Calculations on monolayer HfSe2 on Sb(0001) with r²SCAN+rVV10 with HSE06 band edges (remark: this method failed a lab check: a barrier's change between two contacts, against spectra) yield an n-type Schottky barrier height of 0.209 eV and a p-type Schottky barrier height of 0.927 eV.
With DFT-r2SCAN, we obtain for O<sub>4</sub>SnSr<sub>2</sub> in Pbam, orthorhombic (evaluated at temperature T = 600 K) a median mean free path of heat-carrying phonons of 25 nm, a v<sub>median</sub> of heat-carrying phonons of 3.0 km s⁻¹ and a median relaxation time of heat-carrying phonons of 7.1 ps.
Calculations on FIn in Aem2, orthorhombic with r²SCAN+rVV10 yield an energy above hull (E<sub>hull</sub>) of 73 meV per atom, a cohesive energy of the solid of 3.59 eV atom⁻¹ and a theoretical density of 5.84 g cm⁻³.
Calculations on braunite (Mn<sub>7</sub>O<sub>12</sub>Si) with r²SCAN+U (remark: without LO-TO splitting) yield a highest optical phonon frequency at Γ of 952 cm-1.
With DFT-r2SCAN, we obtain for AlBaCu in P2<sub>1</sub>3, cubic a magnitude of C<sub>Q</sub>(Cu) of 35.1 MHz, a highest Cu NQR frequency of 17.5 MHz, an aluminum electric field gradient (V<sub>zz</sub>) of 3.27 ×10²¹ V/m², an EFG asymmetry (Al) of 0.00, a magnitude of C<sub>Q</sub>(Al) of 11.6 MHz and a highest Al NQR frequency of 3.48 MHz.
With DFT-r2SCAN, we obtain for C<sub>3</sub>STi<sub>4</sub> in P6<sub>3</sub>/mmc, hexagonal a Ti 3d PDOS per atom integrated over occupied states of 2.8, a centre of gravity of the occupied Ti 3d states with respect to the Fermi energy of -3.45 eV, a C 2p PDOS per atom integrated over occupied states of 3.4, a centre of gravity of the occupied C 2p states with respect to the Fermi energy of -3.57 eV, a S 3p PDOS per atom integrated over occupied states of 4.6 and a centre of gravity of the occupied S 3p states with respect to the Fermi energy of -5.23 eV.
With r²SCAN and HSE06, we obtain for EuO<sub>6</sub>SbSr<sub>2</sub> in P2<sub>1</sub>/c, monoclinic a high-frequency dielectric constant of 3.66, an ionic permittivity of 13.0, a refractive index of 1.91, an optical birefringence of 0.010, a reflectivity below the band gap of 0.098 and a high-frequency polarizability α<sub>∞</sub> of 16.2 Å³ per formula unit.
With DFT-r2SCAN, we obtain for AsPS<sub>2</sub>Sc<sub>4</sub> in P2/m, monoclinic a compression modulus of 98 GPa.
With r²SCAN, harmonic, we obtain for Sc9Mo11Ge4Si12 in Pm (element: Ge) a lowest Γ-point optical phonon frequency (r2SCAN, negative if imaginary) of 81 cm-1, an ω<sub>max</sub>(Γ) (r2SCAN, no LO-TO splitting) of 427 cm-1, a r2SCAN frequency of the softest cell-doubling mode (imaginary shown as negative) of 49 cm-1, a frequency of the most unstable phonon mode from r2SCAN (negative, or 0 if all modes are stable) of 0 cm-1, a highest r2SCAN phonon frequency of 431 cm-1 and an average phonon frequency (r2SCAN) of 249 cm-1.
With DFT-PBEsol, we obtain for C<sub>4</sub>Hf<sub>2</sub>Pb<sub>2</sub>SnZr<sub>4</sub> in P-6m2, hexagonal a theoretical density of 9.75 g cm⁻³, a formation energy ΔE<sub>cp</sub> relative to the most competing phases of 24 meV per atom and a DOS at E<sub>F</sub> of 0.24 per eV per atom.
Calculations on half-Heusler BiLaPd with r²SCAN+D4 yield an elastic stiffness coefficient c<sub>33</sub> of 138 GPa, an elastic stiffness coefficient c<sub>44</sub> of 30.6 GPa and an elastic stiffness coefficient c<sub>66</sub> of 30.6 GPa.
With r²SCAN+rVV10, we obtain for C<sub>22</sub>H<sub>26</sub>CdCl<sub>2</sub>N<sub>6</sub>O<sub>12</sub> in P-1, triclinic a calculated E<sub>g</sub> (direct) of 2.74 eV.
With r²SCAN with HSE06 band edges, we obtain for Fe<sub>2</sub>B/α-Ga<sub>2</sub>O<sub>3</sub>(0001) (remark: this method failed its lab check) an n-type Schottky barrier height of 0.38 eV and a p-type Schottky barrier height of 4.24 eV.
Calculations on CsLaS<sub>2</sub> in R-3m, rhombohedral with r²SCAN+rVV10 yield a cell volume per atom of 32.3 A^3/atom.
Calculations on As<sub>2</sub>BaRh<sub>2</sub> in C2/c, monoclinic with DFT-r2SCAN yield a Fermi-level DOS projected onto Ba 5d orbitals (per eV per Ba atom) of 0.29, a Fermi-level DOS projected onto Rh 4d orbitals (per eV per Rh atom) of 0.52, a Fermi-level DOS projected onto As 4s orbitals (per eV per As atom) of 0.042 and a Fermi-level DOS projected onto As 4p orbitals (per eV per As atom) of 0.30.
With r²SCAN+rVV10, we obtain for Ac<sub>2</sub>Cs<sub>2</sub>PaSe<sub>6</sub> in C2/m, monoclinic a Cs 5p PDOS per atom integrated over occupied states of 6.0, an occupied Cs 5p band center relative to the valence band maximum of -9.44 eV, an Ac 6d PDOS per atom integrated over occupied states of 1.7, an Ac 5f PDOS per atom integrated over occupied states of 0.4, an occupied Ac 5f band center relative to the valence band maximum of -2.57 eV and a Pa 6d PDOS per atom integrated over occupied states of 2.4.